According to PBE+D3, rock-salt BaS (space group Fm-3m) has a cell volume V of 257.3 Å³, a number of atoms in the cell of 8 and a volume per atom of 32.16 Å³.
According to SevenNet-l3i5 (machine-learned potential), Pb3H4Br2 (space group P-3m1) has a cell volume (9 atoms) of 229.9 Å³.